First-principles data

Within r2SCAN, LiGeTa<sub>2</sub>O<sub>6</sub> [R3m] is found to have a magnetic moment of 0.00 μB per formula unit.
Ba<sub>5</sub>GaAl<sub>5</sub> [P-6m2] was studied in r2SCAN, where its magnetic moment equals 0.95 μB per formula unit.
Within r2SCAN, CdAl<sub>4</sub>As<sub>4</sub>S [P1] is found to have a magnetic moment of 0.00 μB per formula unit.
WReS<sub>2</sub>Se<sub>2</sub> [P-6m2] was studied in r2SCAN (remark: another spin order may be lower), where its magnetic moment equals 0.69 μB per formula unit.
Within PBEsol, NaPb<sub>2</sub> [P-3m1] is found to have a magnetic moment of 0.00 μB per formula unit.
Within r2SCAN+U, Pt<sub>2</sub>CrTaO<sub>8</sub> [Immm] is found to have a magnetic moment of 0.00 μB per formula unit.
Within r2SCAN, Hf2HgB3 [P-3m1] is found to have a magnetic moment of 0.00 μB per formula unit.
Co<sub>3</sub>V<sub>3</sub>O<sub>8</sub> [R-3m] was studied in r2SCAN (remark: the magnetic order is undecided), where its magnetic moment equals 1.99 μB per formula unit.
Within PBE, trirutile magnesium tantalate is found to have a magnetic moment of 0.00 μB per formula unit.
TbCuC<sub>2</sub> [Amm2] was studied in r2SCAN (remark: another spin order may be lower), where its magnetic moment equals 5.99 μB per formula unit.
Within PBEsol, La<sub>4</sub>MgNi [F-43m] is found to have a magnetic moment of 0.00 μB per formula unit.
Sr<sub>2</sub>AlO<sub>3</sub>F [P4/nmm] was studied in r2SCAN, where its magnetic moment equals 0.00 μB per formula unit.
TaNiAl [Cmcm] was studied in r2SCAN (remark: the magnetic order is undecided), where its magnetic moment equals 0.00 μB per formula unit.
Within r2SCAN, TaV<sub>2</sub>C [Cmcm] is found to have a magnetic moment of 0.00 μB per formula unit.
Eu<sub>4</sub>Se<sub>3</sub>S [Pm-3m] was studied in PW91 (remark: another spin order may be lower), where its magnetic moment equals 27.81 μB per formula unit.
Within r2SCAN, VSi4C5 [P3m1] (remark: another spin order may be lower) is found to have a magnetic moment of 0.97 μB per formula unit.
LiNbO3-type TiFeO<sub>3</sub> was studied in WC, where its magnetic moment equals 0.00 μB per formula unit.
Within r2SCAN, Ba<sub>2</sub>Pd [R-3m] is found to have a magnetic moment of 0.00 μB per formula unit.
Within HSE06, Fe2Pt3 [Fdd2] is found to have a magnetic moment of 8.01 μB per formula unit.
ThPt<sub>2</sub>Be<sub>2</sub> [I4/mmm] was studied in r2SCAN, where its magnetic moment equals 0.00 μB per formula unit.
Within r2SCAN, Cu<sub>2</sub>VSiO<sub>5</sub> [P2<sub>1</sub>] (remark: another spin order may be lower) is found to have a magnetic moment of 2.0 μB per formula unit.
SrCdO2 [R-3m, #166] was studied in r2SCAN, where its magnetic moment equals 0.00 μB per formula unit.
Ba<sub>3</sub>Lu<sub>2</sub>O<sub>6</sub> [I4/mmm] was studied in PBEsol, where its magnetic moment equals 0.00 μB per formula unit.
Within r2SCAN, LaFeGeH [P4/nmm] is found to have a magnetic moment of 0.00 μB per formula unit.
Nb<sub>3</sub>Rh<sub>4</sub>Sb<sub>4</sub> [P-43m] was studied in r2SCAN, where its magnetic moment equals 0.00 μB per formula unit.
Ca<sub>3</sub>Mg<sub>4</sub>Si<sub>4</sub> [Immm] was studied in r2SCAN, where its magnetic moment equals 0.00 μB per formula unit.
KPbNbTcO<sub>6</sub> [Ima2] was studied in r2SCAN+rVV10 (remark: the magnetic order is undecided), where its magnetic moment equals 0.00 μB per formula unit.
Ca<sub>2</sub>MgS<sub>3</sub> [P2/m] was studied in r2SCAN, where its magnetic moment equals 0.00 μB per formula unit.
Cu<sub>2</sub>TiSe<sub>3</sub> [C2/m] was studied in HSEsol, where its magnetic moment equals 0.00 μB per formula unit.
Sn2OIF [Cccm] was studied in MS2, where its magnetic moment equals 0.00 μB per formula unit.
Ti<sub>9</sub>Al<sub>4</sub>Ga<sub>2</sub> [Cm] was studied in N12, where its magnetic moment equals 0.03 μB per formula unit.
Within r2SCAN, SrCaMgWO<sub>6</sub> [Pc] is found to have a magnetic moment of 0.00 μB per formula unit.